{"formula": "intermetallic VNiAl2", "sg": "P4/mmm, #123", "xc": "r²SCAN", "absorptive part of the interband relative permittivity at 0.5 eV": 26, "absorptive part of the interband relative permittivity at 0.75 eV": 35, "absorptive part of the interband relative permittivity at 1 eV": 24, "absorptive part of the interband relative permittivity at 1.25 eV": 20, "absorptive part of the interband relative permittivity at 1.5 eV": 22, "absorptive part of the interband relative permittivity at 2 eV": 16}
{"formula": "sodium rhodium copper hydride Na2RhCuH6", "sg": "P-3m1, #164", "xc": "r²SCAN", "effective mass of holes in the a–b plane [m0]": 2.4, "hole effective mass along the c axis [m0]": 0.51}
{"formula": "C4H12N2O10P2V2", "sg": "P21/c, #14", "case": "(001) slab, terminated by a half-occupied layer of H over 2 H and VO, from the bulk band edges", "xc": "r2SCAN+U+rVV10", "valence band maximum below the vacuum level [eV]": 5.05}
{"formula": "molybdenum rhenium sulfide MoReS4", "sg": "P-3m1, #164", "case": "at 1.5 GPa", "xc": "LDA", "D(E) averaged from about 0.4 eV below to about 0.4 eV above E_F [states/eV per atom]": 0.552}
{"formula": "CaLa5In6", "sg": "Cmmm", "xc": "r²SCAN", "average volume of calcium atoms by Bader partitioning [Å³]": 15.7, "average volume of lanthanum atoms by Bader partitioning [Å³]": 26.5, "average volume of indium atoms by Bader partitioning [Å³]": 36.5}
{"formula": "intermetallic Zr3CoAu5Al3", "sg": "Imm2, #44", "xc": "PBEsol", "mean atomic volume [A^3/atom]": 17.0}
{"formula": "Ba5AuZn4", "sg": "P4/mmm", "xc": "r²SCAN", "G [GPa]": 15.2, "E [GPa]": 37.9, "ν": 0.24, "theoretical density [g/cm³]": 5.67, "bulk modulus −V(∂P/∂V) [GPa]": 24.8, "elastic anisotropy (universal index)": 0.02}
{"formula": "RaCaScSbO6", "sg": "F-43m, #216", "xc": "r2SCAN-L", "remark": "doubtful", "harmonic average of the effective mass of holes over crystal directions [m0]": 1.309}
{"formula": "intermetallic Sc2CuGa3", "sg": "P3m1, #156", "xc": "r²SCAN", "ρλ figure of merit for c-axis transport [10⁻¹⁶ Ω m²]": 91.19}
{"formula": "O3-NiO2", "case": "calculated at 600 K", "xc": "r2SCAN+U+rVV10", "Λ_median of heat-carrying phonons [nm]": 73, "median group velocity of heat-carrying phonons [km s⁻¹]": 5.4, "median heat-carrier lifetime [ps]": 12}
{"formula": "intermetallic CaAuIn4", "sg": "Cmcm, #63", "xc": "r²SCAN", "mean atomic volume [A^3/atom]": 24.6}
{"formula": "cesium erbium zinc selenide CsErZnSe3", "sg": "Cmcm, #63", "xc": "r2SCAN0", "formation energy per atom [eV atom⁻¹]": -1.78}